Calculated properties

| formula | space group | theory | bulk modulus B_0 [GPa] |
|---|---|---|---|
| AgGa₃₁Sb₈As₂₄ | R3m, No. 160 | DFT (r2SCAN) | 65 |
| VW₃C₄ | P6₃/mmc, No. 194 | DFT (r2SCAN) | 373 |
| Ba₃CrTi₂O₉ | C2/m, No. 12 | r2SCAN+U | 174 |
| Ag2(NH3)(N5)2 | P21/c | DFT (r2SCAN) | 23 |